Calculated properties

## ScB₉N in R3̄m
r²SCAN results
volume: 8 A^3/atom

## AlCu₂BS₄ (101) surface in I4̄, S-terminated, with B, S and Al beneath, from the bulk band edges
HSE results
surface EA: 3.4 eV